Computed values

r²SCAN predicts that rippite (KNbSi2O7) has an electron Frohlich coupling of 4.43, an electron polaron binding of 337 meV and a mean longitudinal polar phonon of 71 meV. r2SCAN+rVV10 and r2SCAN predicts that GaSe (P-6m2) has an electron Frohlich coupling of 0.260, an electron polaron binding of 7.9 meV, an electron polaron mass of 0.15 m_e, a hole Frohlich coupling of 0.535, a hole polaron binding of 16 meV and a hole polaron mass of 0.38 m_e. r²SCAN gives chalcopyrite zinc tin diphosphide an electron Frohlich coupling of 0.095, an electron polaron binding of 4.0 meV, an electron polaron mass of 0.10 m_e, a hole Frohlich coupling of 0.201, a hole polaron binding of 8.4 meV and a hole polaron mass of 0.48 m_e. r²SCAN predicts that ZnSnTeO6 (No. 150) has an electron Frohlich coupling of 1.32, an electron polaron binding of 83 meV, an electron polaron mass of 0.34 m_e and a mean longitudinal polar phonon of 62 meV. r²SCAN gives stannite copper zinc silicon selenide an electron Frohlich coupling of 0.200, an electron polaron binding of 6.0 meV, an electron polaron mass of 0.13 m_e, a hole Frohlich coupling of 0.436, a hole polaron binding of 13 meV and a hole polaron mass of 0.68 m_e. r2SCAN+rVV10 and r2SCAN predicts that C4H10Hg2O6P2 (No. 14) has an electron Frohlich coupling of 4.86, an electron polaron binding of 200 meV, an electron polaron mass of 9.3 m_e, a hole Frohlich coupling of 8.89 and a mean longitudinal polar phonon of 38 meV. r²SCAN gives ferroelectric caesium dihydrogen phosphate an electron Frohlich coupling of 3.69, an electron polaron binding of 172 meV, an electron polaron mass of 1.1 m_e, a hole Frohlich coupling of 15.7 and a mean longitudinal polar phonon of 44 meV. r2SCAN+rVV10 and r2SCAN gives BaAg2SiSe2S2 (No. 5) an electron Frohlich coupling of 0.975, an electron polaron binding of 21 meV, an electron polaron mass of 0.29 m_e, a hole Frohlich coupling of 1.25, a hole polaron binding of 27 meV and a hole polaron mass of 0.51 m_e. r2SCAN+rVV10 and r2SCAN gives C5H8ClN3 (No. 12) an electron Frohlich coupling of 5.02, an electron polaron binding of 229 meV, a hole Frohlich coupling of 8.58 and a mean longitudinal polar phonon of 42 meV. r²SCAN predicts that SrBiO2(NO3) (No. 8) has an electron Frohlich coupling of 5.94, a hole Frohlich coupling of 5.20, a hole polaron binding of 254 meV, a hole polaron mass of 11 m_e and a mean longitudinal polar phonon of 45 meV. r²SCAN gives Ge(SeO3)2 (No. 205) an electron Frohlich coupling of 1.44, an electron polaron binding of 107 meV, an electron polaron mass of 0.57 m_e and a mean longitudinal polar phonon of 73 meV. r²SCAN gives Y6ZnGe2S14 (No. 143) an electron Frohlich coupling of 1.49, an electron polaron binding of 54 meV, an electron polaron mass of 0.93 m_e, a hole Frohlich coupling of 2.05 and a hole polaron binding of 73 meV. r2SCAN+rVV10 and r2SCAN gives Ba5In4Te4S7 (Imm2) an electron Frohlich coupling of 1.12, an electron polaron binding of 25 meV, an electron polaron mass of 0.29 m_e and a mean longitudinal polar phonon of 22 meV.